Calculated properties

HSE run on K3Na3As2PH3 in R3 finished: cell volume (hexagonal axes) = 878.2 Å³, number of formula units Z = 3, volume per atom = 24.39 Å³